DFT results

1. CuAgHgI4 [I-4]: SevenNet-l3i5 (machine-learned potential) volume of the conventional unit cell (14 atoms) 529.2 Å³, volume per atom 37.80 Å³
2. CoIrTi4 [P4/mmm]: r2SCAN meta-GGA volume of the conventional unit cell (Z = 2) 179.9 Å³
3. Ca4N4Sn [P-1]: DFT (PBEsol) volume of the conventional unit cell (Z = 2) 294.1 Å³
4. AsCdCs2MgSb [I2_12_12_1]: TPSS volume of the conventional unit cell 844.4 Å³, number of formula units Z 4, volume per atom 35.18 Å³